First-principles data

[r2SCAN+rVV10] BaSrSb (F4̄3m): interband ε2 (0.5 eV) = 0.22, interband ε2 (0.75 eV) = 0.10, interband ε2 (1 eV) = 0.74, interband ε2 (1.25 eV) = 4.0, interband ε2 (1.5 eV) = 5.1, interband ε2 (2 eV) = 2.1
[DFT (r2SCAN)] Y₃Pt₂Ga₇ (Cmmm): reflectance (450 nm) = 53 %, reflectance (550 nm) = 58 %, reflectance (633 nm) = 61 %, reflectance (650 nm) = 62 %
[r2SCAN+rVV10 with HSE06 band edges] Pa-3 PtAs2(100) on I4/mcm SrS2(001): conduction offset (film less substrate) = -2.20 eV
[r2SCAN shifted to the HSE06 gap] PrNd₂Pm₃N₆ (C2/m): refractive index at long wavelengths = 3.70, electronic permittivity = 13.7, refractive index at 589 nm = 2.69, birefringence at long wavelengths = 0.005, birefringence at 589 nm = 0.003, onset of direct absorption at 1 per μm = 0.73 eV